DFT-r2SCAN run on ordered Ba0.5Sr0.5Pt5 in Pmmm finished: volume-normalized absorption cross section of a small nanosphere in water (400–700 nm) = 15 μm²/μm³, volume-normalized absorption cross section of a small nanosphere in water (700–1350 nm) = 4.3 μm²/μm³